DFT results

## AsCsPb (space group Pmn21, #31)
r²SCAN+rVV10 results
cell volume: 224.3 Å³
number of atoms in the cell: 6